First-principles data

Ge2SbS3 (P21/m, No. 11) by r²SCAN+rVV10 => Ge 4s projected DOS at the Fermi level (states/eV per Ge atom) 0.11, Ge 4p projected DOS at the Fermi level (states/eV per Ge atom) 0.088, Sb 5s projected DOS at the Fermi level (states/eV per Sb atom) 0.019, Sb 5p projected DOS at the Fermi level (states/eV per Sb atom) 0.31, S 3p projected DOS at the Fermi level (states/eV per S atom) 0.17
Fe6AlGe (Cmmm) by DFT (r2SCAN) => Fe 3d projected DOS at the Fermi level (states/eV per Fe atom) 0.37, Al 3p projected DOS at the Fermi level (states/eV per Al atom) 0.23, Ge 4s projected DOS at the Fermi level (states/eV per Ge atom) 0.020, Ge 4p projected DOS at the Fermi level (states/eV per Ge atom) 0.39
Nb2Ni3Pt3 (R32) by DFT (r2SCAN) => Nb 4d projected DOS at the Fermi level (states/eV per Nb atom) 0.67, Ni 3d projected DOS at the Fermi level (states/eV per Ni atom) 0.69, Pt 5d projected DOS at the Fermi level (states/eV per Pt atom) 0.34
Ti6PdGe2 (P-62m, No. 189) by DFT (r2SCAN) => Ti 3d projected DOS at the Fermi level (states/eV per Ti atom) 0.69, Pd 4d projected DOS at the Fermi level (states/eV per Pd atom) 0.12, Ge 4s projected DOS at the Fermi level (states/eV per Ge atom) 0.008, Ge 4p projected DOS at the Fermi level (states/eV per Ge atom) 0.11
Ca2NiO3Br (P4/nmm, No. 129) by r²SCAN+U+rVV10 => Ca 3d projected DOS at the Fermi level (states/eV per Ca atom) 0.013, Ni 3d projected DOS at the Fermi level (states/eV per Ni atom) 0.26, O 2p projected DOS at the Fermi level (states/eV per O atom) 0.24, Br 4p projected DOS at the Fermi level (states/eV per Br atom) 0.030
Ce9Ni26P12 (P-6m2, No. 187) by DFT (r2SCAN) => Ce 5d projected DOS at the Fermi level (states/eV per Ce atom) 0.52, Ce 4f projected DOS at the Fermi level (states/eV per Ce atom) 1.47, Ni 3d projected DOS at the Fermi level (states/eV per Ni atom) 0.57, P 3p projected DOS at the Fermi level (states/eV per P atom) 0.30
CuV2Te4 (Pm) by DFT (r2SCAN) => Cu 3d projected DOS at the Fermi level (states/eV per Cu atom) 0.21, V 3d projected DOS at the Fermi level (states/eV per V atom) 0.72, Te 5s projected DOS at the Fermi level (states/eV per Te atom) 0.008, Te 5p projected DOS at the Fermi level (states/eV per Te atom) 0.32
MgNi2Cu3 (P6/mmm) by DFT (r2SCAN) => Ni 3d projected DOS at the Fermi level (states/eV per Ni atom) 0.68, Cu 3d projected DOS at the Fermi level (states/eV per Cu atom) 0.11
CaRhSi4 (C2/m, No. 12) by DFT (r2SCAN) => Ca 3d projected DOS at the Fermi level (states/eV per Ca atom) 0.18, Rh 4d projected DOS at the Fermi level (states/eV per Rh atom) 0.35, Si 3p projected DOS at the Fermi level (states/eV per Si atom) 0.24
CaNiGa2 (Cmcm, No. 63) by DFT (r2SCAN) => Ca 3d projected DOS at the Fermi level (states/eV per Ca atom) 0.34, Ni 3d projected DOS at the Fermi level (states/eV per Ni atom) 0.42, Ga 4s projected DOS at the Fermi level (states/eV per Ga atom) 0.049, Ga 4p projected DOS at the Fermi level (states/eV per Ga atom) 0.40
Au2ZnGa (C2/c, No. 15) by DFT (r2SCAN) => Au 5d projected DOS at the Fermi level (states/eV per Au atom) 0.067, Zn 3d projected DOS at the Fermi level (states/eV per Zn atom) 0.006, Ga 4s projected DOS at the Fermi level (states/eV per Ga atom) 0.11, Ga 4p projected DOS at the Fermi level (states/eV per Ga atom) 0.34
Cs2NaYbI6 (Fm-3m) by r²SCAN+rVV10 => Yb 5d projected DOS at the Fermi level (states/eV per Yb atom) 0.006, Yb 4f projected DOS at the Fermi level (states/eV per Yb atom) 2.17, I 5p projected DOS at the Fermi level (states/eV per I atom) 0.68
Sr3Zn9In2 (Immm, No. 71) by DFT (r2SCAN) => Sr 4d projected DOS at the Fermi level (states/eV per Sr atom) 0.76, Zn 3d projected DOS at the Fermi level (states/eV per Zn atom) 0.008, In 5s projected DOS at the Fermi level (states/eV per In atom) 0.060, In 5p projected DOS at the Fermi level (states/eV per In atom) 0.54
Fe2CoZnN (P4/mmm, No. 123) by DFT (r2SCAN) => Fe 3d projected DOS at the Fermi level (states/eV per Fe atom) 0.81, Co 3d projected DOS at the Fermi level (states/eV per Co atom) 0.71, Zn 3d projected DOS at the Fermi level (states/eV per Zn atom) 0.015, N 2p projected DOS at the Fermi level (states/eV per N atom) 0.10
Y5PtGa2 (I4/mcm, No. 140) by DFT (r2SCAN) => Y 4d projected DOS at the Fermi level (states/eV per Y atom) 0.87, Pt 5d projected DOS at the Fermi level (states/eV per Pt atom) 0.16, Ga 4s projected DOS at the Fermi level (states/eV per Ga atom) 0.015, Ga 4p projected DOS at the Fermi level (states/eV per Ga atom) 0.38
La12Cr5C15 (P-62m, No. 189) by DFT (r2SCAN) => La 5d projected DOS at the Fermi level (states/eV per La atom) 0.22, La 4f projected DOS at the Fermi level (states/eV per La atom) 0.034, Cr 3d projected DOS at the Fermi level (states/eV per Cr atom) 0.17, C 2p projected DOS at the Fermi level (states/eV per C atom) 0.10
Ti3NbB4 (Pm, No. 6) by DFT (r2SCAN) => Ti 3d projected DOS at the Fermi level (states/eV per Ti atom) 0.77, Nb 4d projected DOS at the Fermi level (states/eV per Nb atom) 0.65, B 2p projected DOS at the Fermi level (states/eV per B atom) 0.072
Ba4Mg3Al (P4/mmm, No. 123) by DFT (r2SCAN) => Ba 5d projected DOS at the Fermi level (states/eV per Ba atom) 0.91, Al 3p projected DOS at the Fermi level (states/eV per Al atom) 0.93
La2Cu4AlGe3 (P-4m2, No. 115) by DFT (r2SCAN) => La 5d projected DOS at the Fermi level (states/eV per La atom) 0.56, La 4f projected DOS at the Fermi level (states/eV per La atom) 0.086, Cu 3d projected DOS at the Fermi level (states/eV per Cu atom) 0.14, Al 3p projected DOS at the Fermi level (states/eV per Al atom) 0.33, Ge 4s projected DOS at the Fermi level (states/eV per Ge atom) 0.026, Ge 4p projected DOS at the Fermi level (states/eV per Ge atom) 0.37
LuRuB2 (Pnma) by DFT (r2SCAN) => Lu 5d projected DOS at the Fermi level (states/eV per Lu atom) 0.38, Lu 4f projected DOS at the Fermi level (states/eV per Lu atom) 0.016, Ru 4d projected DOS at the Fermi level (states/eV per Ru atom) 1.19, B 2p projected DOS at the Fermi level (states/eV per B atom) 0.29
IrPtZn6 (Pmm2, No. 25) by DFT (r2SCAN) => Ir 5d projected DOS at the Fermi level (states/eV per Ir atom) 0.49, Pt 5d projected DOS at the Fermi level (states/eV per Pt atom) 0.20, Zn 3d projected DOS at the Fermi level (states/eV per Zn atom) 0.008
YAgZn17 (R3m, No. 160) by DFT (r2SCAN) => Y 4d projected DOS at the Fermi level (states/eV per Y atom) 0.87, Ag 4d projected DOS at the Fermi level (states/eV per Ag atom) 0.037, Zn 3d projected DOS at the Fermi level (states/eV per Zn atom) 0.006
CaRuPF (P4/nmm, No. 129) by DFT (r2SCAN) => Ca 3d projected DOS at the Fermi level (states/eV per Ca atom) 0.098, Ru 4d projected DOS at the Fermi level (states/eV per Ru atom) 0.60, P 3p projected DOS at the Fermi level (states/eV per P atom) 0.24, F 2p projected DOS at the Fermi level (states/eV per F atom) 0.008
YAu4Zn6 (P-6m2, No. 187) by DFT (r2SCAN) => Y 4d projected DOS at the Fermi level (states/eV per Y atom) 1.04, Au 5d projected DOS at the Fermi level (states/eV per Au atom) 0.072, Zn 3d projected DOS at the Fermi level (states/eV per Zn atom) 0.006